First-principles data

Crystal; Space group; Functional; Reflectance at 589 nm [%]; Refractive index at 589 nm; Extinction coefficient at 589 nm; Refractive index at 193 nm; Extinction coefficient at 193 nm
NiAs-type IrSn; -; SOGGA; 59.25; 2.123; 3.330; 1.544; 2.441
Ca3Ga2O6; I4/mmm, no. 139; hybrid DFT (HSE06); 9.319; 1.879; 0.000; 2.175; 0.234